MgRh2 (#194); r2SCAN meta-GGA; principal component of the electric field gradient at the magnesium site: -0.02 ×10²¹ V/m²